First-principles data

[r2SCAN+rVV10] Cu3Au-type NbIr3(100)/hexagonal MgTe(11-20) junction: shortest nearest-neighbour distance across the interface = 2.63 Å, interface dipole potential step ΔV = 1.04 eV
[r2SCAN+rVV10] B1 HoAs(100)/trigonal Te(10-10) junction, fit 2: shortest nearest-neighbour distance across the interface = 3.03 Å, interface dipole potential step ΔV = -0.392 eV
[r2SCAN+rVV10] bcc Cr(100)/cubic SiC2N4(100) junction: shortest nearest-neighbour distance across the interface = 1.97 Å, interface dipole potential step ΔV = -2.81 eV
[r2SCAN+rVV10] orthorhombic NiSi(001)/tetragonal Ca4As2O(001) junction: shortest nearest-neighbour distance across the interface = 2.43 Å, interface dipole potential step ΔV = 2.03 eV
[r2SCAN+rVV10] Chevrel-phase Mo3Te4(10-11)/orthorhombic AlGaN2(010) [wurtzite (10-10)] junction: shortest nearest-neighbour distance across the interface = 2.65 Å, interface dipole potential step ΔV = -0.141 eV
[r2SCAN+rVV10] hexagonal AlB2(0001)/cubic SiGe(110) junction: shortest nearest-neighbour distance across the interface = 2.04 Å, interface dipole potential step ΔV = 1.21 eV
[r2SCAN+rVV10] cementite-type Cr3C(011)/monoclinic Cu2SnS3(010) junction: shortest nearest-neighbour distance across the interface = 2.21 Å, interface dipole potential step ΔV = -0.198 eV
[r2SCAN+rVV10] bcc Cr(100)/hexagonal YCuO2(11-20) junction: shortest nearest-neighbour distance across the interface = 1.89 Å, interface dipole potential step ΔV = 0.913 eV
[r2SCAN+rVV10] tetragonal V8N(100)/cubic GaSb(110) junction: shortest nearest-neighbour distance across the interface = 2.44 Å, interface dipole potential step ΔV = 0.548 eV
[r2SCAN+rVV10] I4/mmm ZrH2(112) on Pca21 ZrO2(100): shortest nearest-neighbour distance across the interface = 2.11 Å, interface dipole potential step ΔV = -0.867 eV
[r2SCAN+rVV10] body-centered cubic Nb(110)/hexagonal MoSe2(0001) junction: shortest nearest-neighbour distance across the interface = 2.60 Å, interface dipole potential step ΔV = 0.06 eV
[r2SCAN+rVV10] tetragonal MoO2(100)/ilmenite-type CaSnO3(0001) junction: shortest nearest-neighbour distance across the interface = 2.45 Å, interface dipole potential step ΔV = 1.78 eV